## cubic lithia (Li₂O) (No. 225)
PBE0 results
cell volume V (Z = 4): 95.28 Å³

## Sr3CaS4 (P4/mmm)
DFT (PBEsol) results
cell volume V: 205.8 Å³
number of formula units Z: 1

## rhombohedral Tl₄CeBi₃Se₈ (No. 166)
r2SCAN+rVV10 results
cell volume V (hexagonal axes, Z = 3): 1434 Å³

## tetragonal Ni₁₀PbSiAs₂ (No. 139)
r2SCAN meta-GGA results
cell volume V (28 atoms): 348.2 Å³

## monoclinic Al₂ScGaN₄ (No. 8)
MACE-MPA-0 (machine-learned potential) results
cell volume V: 153.7 Å³
number of formula units Z: 2

## orthorhombic Mn₃Fe₂RuAs₃ (No. 38)
PET-OMat-S (machine-learned potential) results
cell volume V (Z = 2): 244.3 Å³

## calcite-type GaBO3 (R-3c)
PET-OMAD-S (machine-learned potential) results
cell volume V (hexagonal axes, 30 atoms): 258.4 Å³

## orthorhombic Cs₃AuO₂ (No. 72)
r2SCAN meta-GGA results
cell volume V (Z = 4): 715.0 Å³

## monoclinic Pt₄Al₃Ge (No. 6)
r2SCAN meta-GGA results
cell volume V (8 atoms): 127.5 Å³
volume per atom: 15.94 Å³

## orthorhombic ordered In₀.₅Ga₀.₅P (No. 26)
PET-OMat-S (machine-learned potential) results
cell volume V (8 atoms): 188.2 Å³

## tetragonal Pt₂AgGa (No. 123)
SevenNet-l3i5 (machine-learned potential) results
cell volume V (4 atoms): 63.26 Å³

## Sr2ZnSn3 (P63/mmc)
r2SCAN meta-GGA results
cell volume V (12 atoms): 365.4 Å³
volume per atom: 30.45 Å³

## Ag2CuSn (Pmm2)
DFT (PBE) results
cell volume V (8 atoms): 145.6 Å³

## In5P3As2 (R3m)
GFN1-xTB (tight binding) results
cell volume V (hexagonal axes): 813.4 Å³
number of atoms in the cell: 30

## ZrGe2O6 (P-31m)
DFT-LDA results
cell volume V (9 atoms): 91.94 Å³
volume per atom: 10.22 Å³

## LiB9 (P63/mmc)
DFT (PBE) results
cell volume V (Z = 2): 149.0 Å³

## hexagonal Yb₅Si₃C (No. 193)
r2SCAN meta-GGA results
cell volume V: 385.9 Å³
number of atoms in the cell: 18

## orthorhombic Sr₂Y₂LiAgSe₆ (No. 38)
HSE06 hybrid DFT results
cell volume V: 609.8 Å³
number of formula units Z: 2

## trigonal AlIn₆GaN₈ (No. 156)
DFT (PBEsol) results
cell volume V: 229.2 Å³
number of formula units Z: 1

## LiIn (Fd-3m)
DFT-LDA results
cell volume V: 296.7 Å³
number of atoms in the cell: 16

## trigonal TaSiGe₂ (No. 156)
PET-MAD-S 1.6 (machine-learned potential) results
cell volume V (12 atoms): 271.4 Å³

## rhombohedral In₃ScO₆ (No. 146)
SevenNet-0 (machine-learned potential) results
cell volume V (hexagonal axes): 389.2 Å³
number of atoms in the cell: 30

## trigonal SeP₂O₆F₂ (No. 147)
SevenNet-l3i5+D3(BJ) (machine-learned potential) results
cell volume V (Z = 1): 147.6 Å³

## cubic niobium diarsenide (NbAs₂) (No. 205)
DFT (PBEsol) results
cell volume V (12 atoms): 249.3 Å³
volume per atom: 20.78 Å³